DFT results

We ran r²SCAN on BaAl2Si2O8 (space group P21/c) (remark: without LO-TO splitting) and found that its maximum zone-center phonon frequency (no LO-TO splitting) is 1092 cm⁻¹. We ran GGA-PBEsol on Au1 Mg3 Rh4 (space group I4₁/amd, tetragonal) (under an applied pressure of 5 GPa) and found that its average DOS within approximately ±0.4 eV of the Fermi level is 0.815 states/eV per atom. We ran r²SCAN on Ag1 Pt1 Sc1 Y1 (space group P4mm, tetragonal) and found that its unscreened Drude plasma energy is 5.56 eV, its smallest principal Drude plasma energy ħω_p is 5.13 eV, its energy of the lowest-lying plasmon is 11.86 eV, its −Re(ε)/Im(ε) at a wavelength of 633 nm is 0.55, its solar absorptance of an opaque sample is 40 % and its daylight transmittance of a 10 nm film is 50 %. When C₁₁H₁₀N₂O₂ (space group Cc, monoclinic) is calculated with r2SCAN+rVV10, the occupation n_2p per C atom is 2.7, the DOS-weighted average of E − E_VBM over occupied C 2p states is -5.02 eV, the occupation n_1s per H atom is 0.7, the DOS-weighted average of E − E_VBM over occupied H 1s states is -5.63 eV, the occupation n_2p per O atom is 4.2 and the DOS-weighted average of E − E_VBM over occupied O 2p states is -4.73 eV. When Cu2Ga2TeSe3 (space group C2) is calculated with r²SCAN, the ΔE_hull is 14 meV atom⁻¹, the cohesion energy is 3.42 eV/atom, the ρ is 5.66 g/cm³ and the energy of formation including the spin-orbit interaction is -0.500 eV/atom. We ran r²SCAN on Ta5 W11 (space group Pm, monoclinic) and found that its hyperbolic window width ΔE is 0.00 eV, its chroma C* is 4, its CIE 1976 lightness (L*) is 79, its CIELAB a* is 2, its CIE 1976 colour parameter b* is 3 and its minimum ħω_p over polarizations is 6.46 eV. When Cl6 Ga1 K2 Y1 (space group R3, rhombohedral) is calculated with r2SCAN+rVV10, the mean Bader atomic volume of potassium is 22.1 Å3, the mean Bader atomic volume of yttrium is 13.9 Å3, the mean Bader atomic volume of gallium is 23.2 Å3 and the mean Bader atomic volume of chlorine is 35.9 Å3. We ran r2SCAN+rVV10 on the (100) surface of Bi2 Cs1 Li1 Mg3 Se1 (space group Aem2, orthorhombic) and found that its surface energy γ is 0.30 J/m2. When C12H12CuN8 (space group P-1) is calculated with r2SCAN+rVV10, the ΔE_hull is 274 meV atom⁻¹, the cohesion energy is 4.86 eV/atom and the ρ is 1.73 g/cm³. When the Mn_Zn defect in orthorhombic zinc tantalate is calculated with HSE (remark: further charges may be stable), the (+3/+2) level relative to the valence band maximum is 0.03 eV, the (+3/+2) level's depth below the conduction band minimum is 4.62 eV, the (+2/+1) level relative to the valence band maximum is 1.49 eV, the (+2/+1) level's depth below the conduction band minimum is 3.16 eV, the (+1/0) level relative to the valence band maximum is 2.14 eV and the (+1/0) level's depth below the conduction band minimum is 2.51 eV. We ran r²SCAN on Ge1 Ti1 Tm1 (space group P4/nmm, tetragonal) and found that its real part of the dielectric constant at a wavelength of 633 nm is 12 and its imaginary relative permittivity (2nk) at 633 nm is 16. When TiMnPt2Ga2 (space group P-3m1) is calculated with r²SCAN, the local magnetic moment on Ti is -0.87 μB, the local magnetic moment on Mn is 3.81 μB, the local magnetic moment on Pt is 0.04 μB and the local magnetic moment on Ga is -0.04 μB.